DFT results

r2SCAN+rVV10 predicts that trigonal Ga$_{2}$BeSbAsTe (space group #156) has a cell volume V (6 atoms) of 147.1 Å³.
r2SCAN meta-GGA predicts that orthorhombic ZnSr$_{3}$O$_{4}$ (space group #38) (remark: doubtful: two programs disagree under PBEsol) has a unit cell volume (Z = 2) of 310.9 Å³.
HISS predicts that orthorhombic MgCa$_{5}$Ge$_{2}$O$_{2}$ (space group #44) has a cell volume V of 396.8 Å³ and a number of atoms in the cell of 20.
r2SCAN+D3(BJ) predicts that monoclinic KSbBr$_{4}$ (space group #12) has a conventional cell volume of 415.9 Å³, a number of atoms in the cell of 12 and a volume per atom of 34.66 Å³.
DFT (PBEsol) gives orthorhombic NiLi$_{2}$Cl$_{4}$ (space group #65) a cell volume V (14 atoms) of 251.7 Å³.
BEEF-vdW predicts that tetragonal InNb$_{2}$Hf$_{2}$ (space group #139) has a unit cell volume of 205.4 Å³ and a number of formula units Z of 2.
r2SCAN meta-GGA gives Co3AlSi5 (space group Imm2) a unit cell volume of 231.5 Å³, a number of atoms in the cell of 18 and a volume per atom of 12.86 Å³.
GFN1-xTB (tight binding) predicts that trigonal C$_{3}$Ge$_{2}$Si (space group #156) has a unit-cell volume of 71.90 Å³, a number of formula units Z of 1 and a volume per atom of 11.98 Å³.
HSE12 gives orthorhombic AgPdRhZr (space group #47) a unit-cell volume of 64.58 Å³ and a number of formula units Z of 1.
DFT (PBEsol) predicts that Sn2Y2Cu2As3P (space group Cm) has a volume of the conventional unit cell of 439.6 Å³, a number of formula units Z of 2 and a volume per atom of 21.98 Å³.
r2SCAN+D3 gives BGO (bismuth germanate) a volume of the conventional unit cell of 1152 Å³ and a number of atoms in the cell of 76.
HSE06 hybrid DFT gives cubic AlNiPdTi (space group #216) a unit cell volume of 220.5 Å³ and a number of formula units Z of 4.
DFT (PBEsol) predicts that hexagonal Au$_{2}$Ba (space group #191) has a cell volume of 81.32 Å³ and a number of formula units Z of 1.
BLYP predicts that TaW4Ru (space group P-3m1) has a unit-cell volume (6 atoms) of 99.93 Å³ and a volume per atom of 16.65 Å³.
r2SCAN meta-GGA predicts that orthorhombic IrMo$_{2}$Ti$_{3}$ (space group #65) has a unit-cell volume (Z = 2) of 183.5 Å³.
PET-OMat-S (machine-learned potential) gives Ge3SSeTe (space group P3m1) a cell volume V of 146.6 Å³ and a number of atoms in the cell of 6.
r2SCAN meta-GGA gives Sc4ZrCd5 (space group P4/mmm) a cell volume V of 217.6 Å³ and a number of formula units Z of 1.
r2SCAN+rVV10 predicts that tetragonal CdCa$_{4}$O$_{5}$ (space group #87) has a unit-cell volume of 269.2 Å³, a number of atoms in the cell of 20 and a volume per atom of 13.46 Å³.
DFT (PBE) gives LuNi2P2C (space group I4/mmm) a cell volume V of 159.2 Å³, a number of atoms in the cell of 12 and a volume per atom of 13.26 Å³.
MS2 gives cadmium telluride (CdTe) a unit cell volume (8 atoms) of 273.5 Å³.
r2SCAN meta-GGA predicts that monoclinic Nb$_{2}$SbH$_{2}$Te$_{3}$ (space group #6) has a unit cell volume (8 atoms) of 170.2 Å³.
HSE06 hybrid DFT predicts that tetragonal CdAg$_{2}$SiO$_{4}$ (space group #82) has a conventional cell volume of 216.6 Å³ and a number of formula units Z of 2.
r2SCAN meta-GGA predicts that ScHf5N6 (space group R-3m) has a volume of the conventional unit cell (hexagonal axes) of 416.5 Å³ and a number of atoms in the cell of 36.
r2SCAN meta-GGA gives YCo2ZnGe2 (space group P-3m1) a volume of the conventional unit cell of 93.12 Å³ and a number of atoms in the cell of 6.